DFT results

ordered Sr0.5Ca0.5O2 (C2) was studied in r2SCAN, where its shear modulus of elasticity equals 39.3 GPa, its Young's modulus (Y) equals 102 GPa, its Poisson's ratio equals 0.30, its D_calc equals 3.83 g/cm3, its bulk modulus (K) equals 83.8 GPa and its universal anisotropy index A^U equals 0.35. Within r2SCAN+rVV10, TiSi(210) on a BeSiN2(010) substrate is found to have a smallest cross-interface atomic separation of 2.02 Å and an interface dipole potential step ΔV of -0.08 eV. Within r2SCAN with HSE06 band edges, a Zr vacancy in Ba4Zr3TiO12 (I4mm) (crystallographic site 2a located at 0, 0, 0.25) (remark: By its imaginary polar vibration the perfect crystal would distort at 0 K, and these numbers are for the undistorted form) is found to have a number of unpaired spins in charge state +3 of 1, a number of unpaired spins in charge state 0 of 0.00 and a number of unpaired spins in charge state -4 of 0.00. Cr2(PO4)I (P21/c) (evaluated at temperature T = 300 K) was studied in r2SCAN+U, where its frequency at 50% cumulative lattice thermal conductivity equals 75 cm^-1 and its frequency at 90% cumulative lattice thermal conductivity equals 272 cm^-1. NaInGeSe4 (I-4) was studied in r2SCAN+rVV10, where its selenium electric field gradient (Vzz) equals -30.0 ×10²¹ V/m² and its ηQ(Se) equals 0.86. CaErAgTe3 (P21/m) was studied in HSE06 (remark: 4f levels left out), where its calculated minimum direct band gap equals 1.28 eV, its calculated band gap with SOC equals 1.01 eV and its calculated lowest direct energy gap with spin–orbit effects equals 1.17 eV. a Co(0001) coating on BaO(110) was studied in r2SCAN+rVV10 (remark: this method failed a lab check: a work of adhesion's change between two substrates), where its ideal work of separation equals 1.24 J m⁻², its work of adhesion (lesser of the work of separation and twice the metal surface energy) equals 1.24 J m⁻² and its Young contact angle θY equals 121 degrees. Within r2SCAN+SOC, MnAl2Te4 (Fd-3m) is found to have a magnetocrystalline anisotropy K of 0.17 MJ/m³ and an E_MCA of 0.20 meV per magnetic atom. Within r2SCAN, VRu2Rh (P4/mmm) is found to have a cell volume per atom of 13.4 Å³ per atom. Within HSE06, Zr3Pd4Bi3As (I222) is found to have a CBM effective mass of 0.24 m_0. Within r2SCAN, RaPtO3 (P63mc) is found to have an E_hull of 0.0 meV/atom, an E_coh of 4.80 eV/atom, a D_calc of 9.50 g/cm3 and a formation energy with SOC of -1.685 eV/atom. TaNO (C2/m) (-1.6% biaxial strain in the (100) plane) was studied in PBEsol (remark: doubtful), where its CBM effective mass equals 0.63 m_0.